formula  symmetry  experiment  functional  Debye characteristic temperature [K]
marcasite-type iron diselenide  No. 58  Debye temperature 366 K (calorimetric, near 0 K, from T^3 law)  r2SCAN0  472